First-principles data

Task: estimate the HSE06 result for cesium gadolinium fluoride (Cs3GdF6) (I4/m).
Answer: calculated band gap E_g 7.74 eV

Q: What does r²SCAN give for hafnium gallium antimonide (Hf3Ga2Sb) (Pbcm)?
A: The per-atom electron population of the occupied Sb(5s) states is 1.4, the Sb 5s-band center vs. E_F (occupied states) is -10.80 eV, the per-atom electron population of the occupied Sb(5p) states is 3.5 and the Sb 5p-band center vs. E_F (occupied states) is -4.21 eV.

Q: What does r²SCAN give for ThSi2-type YSi2 (I41/amd)?
A: The magnetic moment per atom is 0.00 μB/atom.

Q: What does r²SCAN give for phenakite-type lithium orthomolybdate?
A: The optical permittivity ε_opt is 2.79, the lowest optical phonon frequency is 56 1/cm, the highest zone-centre vibrational frequency including the LO shift is 939 1/cm and the inverse effective dielectric constant (1/ε_∞ − 1/ε_0) is 0.169.

Q: What does r2SCAN+D3(BJ) give for LiH3O2 (C2/m) (-1.5% biaxial strain in the (001) plane)?
A: The strain energy is 1.082 meV/atom and the mean in-plane stress (negative in compression) is -0.972 GPa.

Task: estimate the r²SCAN result for KTc3As2 (C2/m).
Answer: surface energy of the most stable facet and termination 0.28 J/m2 and WF of the most easily formed facet in its most stable termination 1.61 eV

Task: estimate the r²SCAN result for scandium copper carbide (Sc8CuC4) (I4/m).
Answer: calculated band gap E_g 0.00 eV

Task: estimate the r2SCAN+rVV10 result for F-43m GaAs(111)B on F-43m GaP(111)A, fit 4 (remark: not checked against measurements).
Answer: valence band offset ΔE_v (positive if lower in GaP) 0.58 eV

Q: What does r²SCAN give for V5Si3 (I4/mcm) (at 600 K)?
A: The phonon frequency at which cumulative κ_lat reaches 50% of the total is 123 1/cm and the phonon frequency at which cumulative κ_lat reaches 90% of the total is 275 1/cm.

Q: What does r²SCAN give for CuAuTe2Se2 (P2/c)?
A: The interband contribution to ε_2 at 3 eV is 9.0 and the interband contribution to ε_2 at 5 eV is 7.0.

Q: What does r²SCAN give for sodium promethium terbium sulfide (Na4Pm3TbS8) (R-3m)?
A: The splitting of the top two valence bands is 0.00 eV.

Q: What does r²SCAN give for the La-Y-Mg compound La3YMg4 (P4/mmm)?
A: The volume per atom is 30.5 Å³/atom.

Task: estimate the r2SCAN with HSE06 band edges result for magnesium incorporated on the scandium sublattice (MgSc) in silver scandium selenide (AgScSe2) (P-3m1) (Δμ at the growth limit of lowest defect ΔH_f).
Answer: ΔE_f(q = 0) with the Fermi energy at the VBM 0.73 eV and ΔE_f(q = -1) with the Fermi energy at the VBM 0.74 eV

Q: What does PBEsol+DMFT give for Ta2VC2Si (I4mm)?
A: The maximum long-time d-shell magnetic moment in the paramagnetic phase is 0.154 μB, the instantaneous d-shell moment (maximum over sites) is 1.752 μB and the quasiparticle mass enhancement is 1.100.

Task: estimate the r²SCAN result for calcium magnesium tungstate (001) (P21/c) (terminated by a half-occupied layer of Ca2O2, with 2 O beneath, from the bulk band edges).
Answer: E_vac − E_CBM 1.15 eV

Task: estimate the r2SCAN+rVV10 and r2SCAN result for SrIn2P2 (P63/mmc).
Answer: strongest IR peak position 262 1/cm, integrated intensity of the strongest infrared absorption band 1691 km/mol, total infrared intensity 2564 km/mol and highest infrared-active longitudinal optical mode frequency 320 1/cm